Simulation summary

| compound | symmetry | theory | remark | result |
|---|---|---|---|---|
| Mn2Cu2N | P4/mmm | DFT-r2SCAN | another spin order may be lower | magnetic moment per formula unit 7.27 μB |
| half-Heusler LuAuSn | - | r2SCAN+rVV10 | - | total spin moment 0.00 μB/formula unit |
| AcAlO3 (actinium aluminum oxide) | No. 221 | DFT-r2SCAN | - | net moment 0.00 μB per formula unit |
| C12H16Cl2CuN4O4 | No. 14 | r2SCAN+rVV10 | - | net magnetic moment per formula unit 1.00 μB |